DFT results

Formula, Symmetry, Method, Remark, Result
SrRhSn4, Cmcm, r2SCAN meta-GGA, -, spectral reflectance R(λ) at 450 nm 57 %; spectral reflectance R(λ) at 550 nm 61 %; spectral reflectance R(λ) at 633 nm 65 %; spectral reflectance R(λ) at 650 nm 65 %
orthorhombic AgIn4Pd2Sr, "Immm, orthorhombic", SG4, -, calculated bandgap energy 0.0 eV
orthorhombic AlGa4InP6, "Pmm2, orthorhombic", HSE06 hybrid DFT, -, calculated minimum direct band gap 2.289 eV; median optical excitation energy 5.481 eV
hexagonal Ti3Zr4, "P6_3/m, hexagonal", r2SCAN meta-GGA, -, net spin moment 0.0 μ_B/atom
Ba on ZnTe(110), -, r²SCAN with HSE06 band edges, this method failed a lab check: a barrier's change between two contacts on one III–V crystal; this method failed a lab check: a barrier's change between two nitrides or other such compounds on Si or Ge, n-type barrier height 0.741 eV; p-type barrier height 1.22 eV
tetragonal La2NPdRu, "P4/mmm, tetragonal", r2SCAN meta-GGA, -, ε_2 at 0.5 eV excluding the intraband (Drude) term 18; ε_2 at 0.75 eV excluding the intraband (Drude) term 27; ε_2 at 1 eV excluding the intraband (Drude) term 26; ε_2 at 1.25 eV excluding the intraband (Drude) term 25; ε_2 at 1.5 eV excluding the intraband (Drude) term 24; ε_2 at 2 eV excluding the intraband (Drude) term 16
trigonal AgCl6NpTl, "P-31c, trigonal", r²SCAN+U, -, magnitude of C_Q(Cl) 10.5 MHz; frequency of the uppermost Cl NQR line 5.53 MHz
hexagonal BBa3O3P, "P6_3/mmc, hexagonal", r²SCAN shifted to the HSE06 gap, -, index of refraction at 589 nm for light polarized perpendicular to the c-axis 2.37; refractive index for 589 nm light polarised parallel to the c-axis 2.35
orthorhombic Ni5Sc, "Cmmm, orthorhombic", SCAN, -, density of electronic states g(E) within roughly 0.2 eV on either side of the Fermi level 0.738 states/eV per atom; spin polarisation near the Fermi level -54.89 %; maximum local spin moment 0.580 μB
Sc6NiRu, I4/mmm, r2SCAN meta-GGA, -, bandwidth of spin-wave excitations 657 meV
SrMg2PAs, P3m1, PET-MAD-S 1.6 (machine-learned potential), -, K_0 50 GPa
tetragonal BaLa2Mg, "P4mm, tetragonal", r2SCAN meta-GGA, -, magnetic moment at the Mg site -0.06 μB
trigonal Br2Gd2Ge, "P-3m1, trigonal", r²SCAN+rVV10, -, maximum spin moment within an atomic sphere 7.04 μB
tetragonal Hf2RhZn, "P4/mmm, tetragonal", r2SCAN meta-GGA, -, occupation n_5d per Hf atom 3.2; occupied Hf 5d band center relative to the Fermi level -2.60 eV; occupation n_4d per Rh atom 8.3; occupied Rh 4d band center relative to the Fermi level -3.35 eV; occupation n_3d per Zn atom 9.9; occupied Zn 3d band center relative to the Fermi level -7.56 eV
trigonal FrI3Rb2, "P-3m1, trigonal", r²SCAN shifted to the HSE06 gap + SOC, -, optical absorption edge at 1 μm⁻¹ (direct transitions only) 4.45 eV; calculated absorption onset relative to the band gap 0.03 eV; optical absorption edge at 10 μm⁻¹ (direct transitions only) 5.31 eV; optical absorption coefficient for vertical transitions at a wavelength of 589 nm 0.00 per μm; photovoltaic efficiency limit of a 0.5 μm film from direct optical transitions 0.0 %
cubic PbS(100) covered by cubic YPtSb(100), -, r²SCAN+rVV10, -, interfacial work of separation 0.867 J/m²; shortest interatomic distance across the interface 2.47 Å